r2SCAN+rVV10 predicts that tetragonal CuBaPS₄ in I4̄ has a nearest neighbours (P–S) of 2.07 Å, a nearest neighbours (Cu–S) of 2.27 Å and a nearest neighbours (Ba–S) of 3.11 Å.

r2SCAN predicts that orthorhombic Zn₃Pd₈P₂ in Cmmm has a nearest neighbours (Pd–P) of 2.38 Å and a nearest neighbours (Pd–Zn) of 2.58 Å.

r2SCAN gives orthorhombic Zn₅Au₅La₂ in Pmmm a nearest neighbours (Zn–Zn) of 2.69 Å, a nearest neighbours (Au–Zn) of 2.70 Å and a nearest neighbours (La–Au) of 3.08 Å.

r2SCAN+U predicts that cubic WP₂O₇ in Pa3̄ has a nearest neighbours (P–O) of 1.50 Å and a nearest neighbours (W–O) of 2.01 Å.

r2SCAN+rVV10 predicts that orthorhombic Bi₆Al₂Sr₅ in Pbam has a nearest neighbours (Al–Bi) of 2.78 Å and a nearest neighbours (Sr–Bi) of 3.33 Å.

r2SCAN predicts that cubic Rh₃GdC in Pm3̄m has a nearest neighbours (Rh–C) of 2.08 Å and a nearest neighbours (Gd–Rh) of 2.95 Å.

r2SCAN gives tetragonal KCmS₄ in P4/nbm a nearest neighbours (S–S) of 2.10 Å, a nearest neighbours (Cm–S) of 2.91 Å and a nearest neighbours (K–S) of 3.32 Å.

r2SCAN+rVV10 predicts that trigonal Hg₃SiSe₂F₆ in P3̄m1 has a nearest neighbours (Si–F) of 1.70 Å and a nearest neighbours (Hg–Se) of 2.48 Å.

r2SCAN gives orthorhombic PaNiRbS₃ in Cmcm a nearest neighbours (Ni–S) of 2.26 Å, a nearest neighbours (Pa–S) of 2.65 Å and a nearest neighbours (Rb–S) of 3.33 Å.

r2SCAN+rVV10 predicts that triclinic C₈H₈N₄S in P1̄ has a nearest neighbours (H–N) of 1.02 Å, a nearest neighbours (C–H) of 1.08 Å, a nearest neighbours (C–N) of 1.32 Å, a nearest neighbours (C–C) of 1.39 Å and a nearest neighbours (C–S) of 1.67 Å.

r2SCAN gives orthorhombic TlCdZrMg in Pmmm a nearest neighbours (Mg–Cd) of 3.08 Å and a nearest neighbours (Zr–Tl) of 3.08 Å.

r2SCAN gives CaY2ZrO6 in R3 a nearest neighbours (Zr–O) of 2.08 Å, a nearest neighbours (Y–O) of 2.20 Å and a nearest neighbours (Ca–O) of 2.29 Å.

r2SCAN+rVV10 predicts that CsSnI3 in Pnma has a nearest neighbours (Sn–I) of 3.13 Å and a nearest neighbours (Cs–I) of 3.86 Å.

r2SCAN predicts that orthorhombic Ga₂AuIr₂MnTi₂ in Pmm2 has a nearest neighbours (Ti–Ir) of 2.58 Å, a nearest neighbours (Ir–Ga) of 2.63 Å, a nearest neighbours (Mn–Ga) of 2.64 Å, a nearest neighbours (Ti–Mn) of 2.64 Å and a nearest neighbours (Au–Ga) of 2.72 Å.

r2SCAN predicts that tetragonal AlIr₂TaLa in I4̄m2 has a nearest neighbours (Ir–Al) of 2.58 Å, a nearest neighbours (Ta–Ir) of 2.58 Å and a nearest neighbours (La–Ir) of 3.25 Å.

r2SCAN gives orthorhombic ZnVMg₁₄ in Amm2 a nearest neighbours (Mg–Zn) of 2.97 Å, a nearest neighbours (Mg–V) of 2.98 Å and a nearest neighbours (Mg–Mg) of 3.04 Å.

r2SCAN gives orthorhombic GaLa₂NaS₅ in Cmc2₁ a nearest neighbours (Ga–S) of 2.28 Å, a nearest neighbours (Na–S) of 2.70 Å and a nearest neighbours (La–S) of 2.82 Å.

r2SCAN+rVV10 predicts that monoclinic Y₂B₆O₁₀(OH)₄·H₂O in C2/c has a nearest neighbours (H–O) of 0.99 Å, a nearest neighbours (B–O) of 1.36 Å and a nearest neighbours (Y–O) of 2.28 Å.

r2SCAN+rVV10 predicts that monoclinic PaCCl in C2/m has a nearest neighbours (C–C) of 1.42 Å, a nearest neighbours (Pa–C) of 2.27 Å and a nearest neighbours (Pa–Cl) of 2.83 Å.

r2SCAN+U+rVV10 gives rhombohedral Mn₃Rb₂CsCl₉ in R3̄m a nearest neighbours (Mn–Cl) of 2.50 Å, a nearest neighbours (Cs–Cl) of 3.56 Å and a nearest neighbours (Rb–Cl) of 3.57 Å.

r2SCAN+rVV10 gives Ba4AsPI2 in P2/m a nearest neighbours (Ba–P) of 3.20 Å, a nearest neighbours (Ba–As) of 3.24 Å and a nearest neighbours (Ba–I) of 3.67 Å.

r2SCAN predicts that orthorhombic Au₃Ba₄Br in Cmmm has a nearest neighbours (Ba–Au) of 3.26 Å and a nearest neighbours (Ba–Br) of 3.45 Å.

r2SCAN+rVV10 gives Sr3RhSb2 in Pnma a nearest neighbours (Rh–Sb) of 2.72 Å and a nearest neighbours (Sr–Rh) of 3.11 Å.

r2SCAN predicts that hexagonal Au₃Cu₂Sr in P6/mmm has a nearest neighbours (Cu–Au) of 2.63 Å and a nearest neighbours (Sr–Cu) of 3.27 Å.

r2SCAN predicts that orthorhombic TbBa₄SbO₈ in Cmmm has a nearest neighbours (Sb–O) of 1.98 Å, a nearest neighbours (Tb–O) of 2.24 Å and a nearest neighbours (Ba–O) of 2.51 Å.

r2SCAN gives RhPdCu6 in P4/mmm a nearest neighbours (Cu–Cu) of 2.58 Å, a nearest neighbours (Pd–Cu) of 2.58 Å and a nearest neighbours (Rh–Cu) of 2.58 Å.

r2SCAN+rVV10 predicts that monoclinic ThBa₂I₈ in C2/m has a nearest neighbours (Th–I) of 3.00 Å and a nearest neighbours (Ba–I) of 3.38 Å.

r2SCAN+rVV10 gives triclinic C₂₀H₁₇ClN₂O₄ in P1 a nearest neighbours (H–N) of 1.03 Å, a nearest neighbours (C–H) of 1.08 Å, a nearest neighbours (C–N) of 1.34 Å, a nearest neighbours (C–C) of 1.39 Å and a nearest neighbours (O–Cl) of 1.44 Å.

r2SCAN+rVV10 predicts that rhombohedral ZnPbK₂Cl₆ in R3̄ has a nearest neighbours (Zn–Cl) of 2.46 Å, a nearest neighbours (Pb–Cl) of 2.85 Å and a nearest neighbours (K–Cl) of 3.10 Å.

r2SCAN predicts that rhombohedral Zn₈AgY₃ in R3m has a nearest neighbours (Zn–Zn) of 2.65 Å, a nearest neighbours (Y–Zn) of 3.05 Å and a nearest neighbours (Ag–Zn) of 3.11 Å.

r2SCAN gives tetragonal Ga₂Ru₂Mg in P4/mbm a nearest neighbours (Ru–Ga) of 2.52 Å and a nearest neighbours (Mg–Ga) of 2.69 Å.

r2SCAN predicts that tetragonal Au₃K₂Cs in P4/mmm has a nearest neighbours (K–Au) of 3.38 Å and a nearest neighbours (Cs–Au) of 3.69 Å.